CaLa2RhO6 (No. 14) by PBEsol+U → highest infrared-active longitudinal optical mode frequency 638 1/cm